We ran r2SCAN+rVV10 on ScSn3F9 [R-3] and found that its formation energy is -2.99 eV per atom.